1. RbCuInCl6 (space group C2): r2SCAN+rVV10 formation energy relative to the convex hull 36 meV per atom, atomisation energy per atom 3.15 eV atom⁻¹, ρ 3.08 g/cm^3
2. C18H18ClN3O4 (space group P1): r2SCAN+rVV10 formation energy relative to the convex hull 248 meV per atom, atomisation energy per atom 4.93 eV atom⁻¹, ρ 1.49 g/cm^3